Computed values

We ran r²SCAN+U on IrFeYO6 (P-31c) and found that its Nv at room temperature is 3.5e+20 cm^-3, its splitting between the top valence band and the next same-spin band is 0.00 eV and its magnitude of the VBM offset between spin channels is 0.51 eV.
We ran r²SCAN shifted to the HSE06 gap on CeOS (P4/nmm) and found that its calculated absorption onset relative to the band gap is 0.10 eV, its threshold energy for direct absorption of 10 per micrometer is 1.27 eV, its direct contribution to the absorption coefficient at 589 nm is 43 per μm and its ideal solar cell efficiency for a 0.5 μm thick absorber with direct absorption only is 28.1 %.